Computed values

| Formula | Space group | Case | Method | Result | measured |
|---|---|---|---|---|---|
| Rb3LaCe2Te6 | C2/m | - | r²SCAN+rVV10 | largest sphere-integrated spin magnetisation 1.05 Bohr magnetons | - |
| LaNi2P2 | I4/mmm | -1% biaxial strain in the (001) plane | DFT-r2SCAN | electronic DOS in a window of about ±0.2 eV centered on the Fermi energy 0.559 states/eV per atom; ħω_p (directional average) 4.474 eV; free-carrier plasma energy in the ab plane 4.388 eV; Drude plasma energy ħω_p along the c axis 4.641 eV; direction-averaged ρλ 12.11 10⁻¹⁶ Ω m²; ab-plane ρ × λ 12.40 10⁻¹⁶ Ω m² | - |
| Ag3InP2O8 | C2/m | - | AK13 | effective mass of electrons 0.50 mₑ | - |
| InGa2MoO6 | C2/c | - | DFT-HSE06 | theoretical band gap Eg 1.56 eV | - |
| ZnAlBS4 | I-4 | holes in the valence band | HSE06 + spin-orbit coupling | thermopower at 900 K for a doping level of 1e+18 cm⁻³ 823 μV K⁻¹; thermopower at 900 K for a doping level of 1e+19 cm⁻³ 624 μV K⁻¹; thermopower at 900 K for a doping level of 1e+20 cm⁻³ 426 μV K⁻¹; thermopower at 900 K for a doping level of 1e+21 cm⁻³ 231 μV K⁻¹ | - |
| TlBa2NbO6(100) | Fm-3m | - | DFT-r2SCAN | surface energy 1.02 J m-2 | - |
| AuGaTe2 | Ibam | - | r²SCAN+rVV10 | principal component of the electric field gradient at the gallium site 0.40 ×10²¹ V/m²; electric field gradient asymmetry η at the gallium nucleus 0.98; absolute value of eQV_zz/h at the gallium nucleus 1.66 MHz; max. NQR freq. (Ga) 0.955 MHz; principal component of the electric field gradient at the tellurium site -16.1 ×10²¹ V/m² | - |
| K2TiO3 | Cmcm | - | r²SCAN+rVV10 | mass density 3.09 g cm⁻³; signed distance to the hull of all other phases (positive above) -61 meV per atom; energy of cohesion 5.25 eV per atom | density 3.1 g/cm³ |
| MgAl2Te2Se2 | C2 | - | r²SCAN+rVV10 | bulk-to-shear modulus ratio 1.90; speed of longitudinal sound waves 3.90 km/s; transverse sound velocity 2.17 km/s; vm 2.42 km/s; Debye temperature 235 K; κ_min 0.49 W/(m K) | - |
| Nb4Al2C | Fd-3m | - | DFT-r2SCAN | rigidity modulus 102 GPa; modulus of elasticity in tension 260 GPa; Poisson ratio (ν) 0.28; mass density 6.76 g cm⁻³; bulk modulus −V(∂P/∂V) 196 GPa; universal anisotropic index 0.14 | - |
| Li2SrSiTe4 | I-42m | - | DFT-HSE06 | theoretical band gap Eg 1.26 eV | - |
| Ti4W | R-3m | - | optB88-vdW | volume per atom 16.6 A^3/atom | - |